{"compound": "NiSr2Ge2O7", "space_group": "P21212, No. 18", "method": "PBE+U", "unit cell volume [Å³]": 368.2, "number of atoms in the cell": 24, "volume per atom [Å³]": 15.34}
{"compound": "FeNi3", "space_group": "R-3m, No. 166", "method": "DFT-PBE", "unit cell volume (hexagonal axes, Z = 3) [Å³]": 133.3}
{"compound": "PtTi2ScN", "space_group": "I4/mcm, No. 140", "method": "DFT-PBEsol", "unit cell volume [Å³]": 282.7, "number of atoms in the cell": 20, "volume per atom [Å³]": 14.14}
{"compound": "ScLaSrGeO6", "space_group": "R3, No. 146", "method": "DFT-r2SCAN", "unit cell volume (hexagonal axes, Z = 3) [Å³]": 364.2}
{"compound": "InY6Si2Se3", "space_group": "C2/m, No. 12", "method": "r²SCAN+rVV10", "unit cell volume [Å³]": 603.4, "number of atoms in the cell": 24}
{"compound": "AgPt5", "space_group": "P-3m1, No. 164", "method": "DFT-r2SCAN", "unit cell volume (6 atoms) [Å³]": 93.24, "volume per atom [Å³]": 15.54}
{"compound": "CuAl", "space_group": "P4/mmm, No. 123", "method": "PET-OMat-S (machine-learned potential)", "unit cell volume (Z = 3) [Å³]": 82.87}
{"compound": "elpasolite LaLiCs2I6", "method": "RPBE", "unit cell volume [Å³]": 2006, "number of formula units Z": 4}
{"compound": "AlNiCl6", "space_group": "C2/m, No. 12", "method": "rev-vdW-DF2", "unit cell volume [Å³]": 681.1, "number of formula units Z": 4}
{"compound": "AlZn2CuS4", "space_group": "I-4, No. 82", "method": "DFT-PBEsol", "unit cell volume (16 atoms) [Å³]": 298.0}
{"compound": "Al3Cu4", "space_group": "R3, No. 146", "method": "DFT-r2SCAN", "unit cell volume (hexagonal axes) [Å³]": 268.7, "number of formula units Z": 3}
{"compound": "MoSeTe", "space_group": "P-3m1", "method": "rev-vdW-DF2", "unit cell volume (Z = 4) [Å³]": 275.9}
{"compound": "CuAgK2F6", "space_group": "R3, No. 146", "method": "DFT-r2SCAN", "unit cell volume (hexagonal axes) [Å³]": 474.9, "number of formula units Z": 3, "volume per atom [Å³]": 15.83}
{"compound": "chalcopyrite copper indium diselenide", "method": "MS2", "unit cell volume (Z = 4) [Å³]": 389.9}
{"compound": "Ta2Ni2Au", "space_group": "P4/mbm", "method": "SevenNet-l3i5 (machine-learned potential)", "unit cell volume [Å³]": 149.8, "number of atoms in the cell": 10}
{"compound": "V2ZnAl", "space_group": "P4/mmm", "method": "DFT-PBEsol", "unit cell volume (Z = 1) [Å³]": 53.88}
{"compound": "Pr2O2S (praseodymium oxysulfide)", "space_group": "P-3m1, No. 164", "method": "MS-B86bl", "remark": "doubtful: the cell isn't fully relaxed", "unit cell volume [Å³]": 93.53, "number of formula units Z": 1}
{"compound": "NbVO4", "space_group": "P21/c", "method": "r²SCAN+U", "unit cell volume (Z = 4) [Å³]": 263.8}
{"compound": "Ru3Cr", "space_group": "Pm-3m, No. 221", "method": "WC", "unit cell volume [Å³]": 52.07, "number of formula units Z": 1}
{"compound": "Sn6GeSi5", "space_group": "P3m1, No. 156", "method": "PET-MAD-S 1.6+D3(BJ) (machine-learned potential)", "unit cell volume [Å³]": 327.9, "number of atoms in the cell": 12}
{"compound": "TiHf2C3", "space_group": "P-3m1, No. 164", "method": "DFT-PBE", "unit cell volume (6 atoms) [Å³]": 70.85}
{"compound": "Mo3IrTe5", "space_group": "P31m, No. 157", "method": "r²SCAN+rVV10", "unit cell volume (Z = 1) [Å³]": 243.6}
{"compound": "Hf3GaN2", "space_group": "P-6m2, No. 187", "method": "DFT-r2SCAN", "unit cell volume [Å³]": 84.60, "number of atoms in the cell": 6}
{"compound": "ZnNaI3", "space_group": "C2/m, No. 12", "method": "rev-vdW-DF2", "unit cell volume (Z = 4) [Å³]": 710.2, "volume per atom [Å³]": 35.51}